{"compound": "ZrSiS", "space_group": "P4/nmm", "method": "r²SCAN", "average volume of zirconium atoms by Bader partitioning [Å3]": 12.9, "average volume of silicon atoms by Bader partitioning [Å3]": 17.5, "average volume of sulfur atoms by Bader partitioning [Å3]": 20.9}